Simulation summary

In2ZnTeS3 (P1), electrons in the conduction band
functional: HSE06+SOC
S at carrier concentration 1e+18 cm⁻³ and T = 300 K: -292 μV K⁻¹
S at carrier concentration 1e+19 cm⁻³ and T = 300 K: -118 μV K⁻¹
S at carrier concentration 1e+20 cm⁻³ and T = 300 K: -32 μV K⁻¹

Hf2NiO6 (P21212)
functional: r²SCAN+U
mass density: 8.45 g/cm3
formation energy with respect to competing phases: 142 meV per atom